DFT results

Within DFT-HSE06, HgO3Sb (C2/m, #12) is found to have a unit cell volume (20 atoms) of 366.8 Å³ and a volume per atom of 18.34 Å³.

Within DFT-r2SCAN, Al2Li2Se3Te (C2, #5) is found to have a unit cell volume (16 atoms) of 397.1 Å³ and a volume per atom of 24.82 Å³.

Ca3Cr2O12Si3 (Ia-3d, #230) was studied in HSEsol, where its unit cell volume (Z = 8) equals 1686 Å³ and its volume per atom equals 10.54 Å³.

Within PET-OMAD-S (machine-learned potential), SrGaSiH (P3m1) is found to have a unit cell volume of 72.13 Å³, a number of atoms in the cell of 4 and a volume per atom of 18.03 Å³.

Bi4MgTe7 (P-3m1, #164) was studied in r2SCAN+rVV10, where its unit cell volume equals 403.0 Å³ and its number of atoms in the cell equals 12.

Au7Ge2Sn2 (C2/m, #12) was studied in DFT-r2SCAN, where its unit cell volume equals 452.5 Å³ and its number of formula units Z equals 2.

Within DFT-r2SCAN, Ca2PtAuN (P4/mmm) is found to have a unit cell volume of 96.04 Å³ and a number of formula units Z of 1.

N3Na (I4/mcm, #140) was studied in DFT-PBEsol, where its unit cell volume (16 atoms) equals 199.8 Å³ and its volume per atom equals 12.49 Å³.

Within BEEF-vdW, Ag4Nb (I4/m, #87) is found to have a unit cell volume of 182.0 Å³ and a number of atoms in the cell of 10.

Within DFT-PBEsol, Sr2HfNbO6 (P4/mmm) is found to have a unit cell volume (Z = 1) of 134.3 Å³.

KMg2NaP2 (P4mm, #99) was studied in DFT (LDA), where its unit cell volume equals 133.4 Å³ and its number of formula units Z equals 1.

Au2CuHfZn2 (C2/m, #12) was studied in DFT-r2SCAN, where its unit cell volume equals 194.0 Å³ and its number of formula units Z equals 2.

B2MgNi2 (I4/mmm, #139) was studied in MACE-MPA-0 (machine-learned potential), where its unit cell volume equals 98.48 Å³ and its number of atoms in the cell equals 10.

Co5NiRu2 (I4/mmm, #139) was studied in DFT-HSE06 (remark: doubtful: the cell isn't fully relaxed), where its unit cell volume equals 202.3 Å³, its number of atoms in the cell equals 16 and its volume per atom equals 12.64 Å³.

AlCu2Ta (P4mm, #99) was studied in DFT-r2SCAN, where its unit cell volume equals 55.35 Å³ and its number of atoms in the cell equals 4.

InP (P4_2/mnm, #136) was studied in DFT (LDA), where its unit cell volume equals 210.2 Å³ and its number of atoms in the cell equals 8.

Within DFT-PBEsol, Pd5AlGe (P4/mmm) is found to have a unit cell volume (7 atoms) of 105.1 Å³ and a volume per atom of 15.02 Å³.

P2S3Ti3 (P-62m, #189) was studied in DFT-PBEsol, where its unit cell volume equals 129.7 Å³, its number of atoms in the cell equals 8 and its volume per atom equals 16.21 Å³.

AlSBr (Pca21) was studied in r2SCAN+rVV10, where its unit cell volume (12 atoms) equals 315.7 Å³.

SiCl2F3I (Cmce) was studied in HSE06+D3(BJ), where its unit cell volume equals 1270 Å³ and its number of formula units Z equals 8.

Within DFT-PBEsol, Na4SSe (R-3m, #166) is found to have a unit cell volume (hexagonal axes) of 437.9 Å³ and a number of formula units Z of 3.

Ba2Hg (I4/mmm, #139) was studied in DFT-r2SCAN, where its unit cell volume (6 atoms) equals 274.3 Å³.

Np (P4/nmm, #129) was studied in CHGNet 0.3.0 (machine-learned potential) (remark: doubtful: it relaxed to a cell whose proportions differ from the given one's by over 8%), where its unit cell volume equals 74.01 Å³ and its number of atoms in the cell equals 4.

Within DFT-PBEsol, Ba2MgN6O6Si6 (R-3, #148) is found to have a unit cell volume (hexagonal axes, 63 atoms) of 856.7 Å³ and a volume per atom of 13.60 Å³.

Within r2SCAN+rVV10, C9H9Br2CuN2 (C2/m, #12) is found to have a unit cell volume of 1022 Å³, a number of atoms in the cell of 92 and a volume per atom of 11.11 Å³.

Within DFT-r2SCAN, AlCuO6Si2 (C2/c, #15) is found to have a unit cell volume (Z = 4) of 398.8 Å³.

Within r2SCAN+rVV10, As4Cd2GeSi (I-4, #82) is found to have a unit cell volume (16 atoms) of 388.6 Å³.

Within DFT-HSE06, O10Si3Sr4 (I4/mmm, #139) is found to have a unit cell volume (Z = 2) of 362.3 Å³.

Within DFT-PBEsol, Cu2HfSe3 (C2/m, #12) is found to have a unit cell volume (24 atoms) of 481.5 Å³.

Ca4Fe9O17 (C2, #5) was studied in DFT-HSE06, where its unit cell volume (60 atoms) equals 702.0 Å³ and its volume per atom equals 11.70 Å³.

Within MACE-MPA-0 (machine-learned potential), In2O3 (Cmc2_1, #36) is found to have a unit cell volume of 407.7 Å³, a number of formula units Z of 4 and a volume per atom of 20.39 Å³.

Within MACE-MPA-0 (machine-learned potential), BaCoIr2 (R3m, #160) is found to have a unit cell volume (hexagonal axes) of 276.6 Å³, a number of formula units Z of 3 and a volume per atom of 23.05 Å³.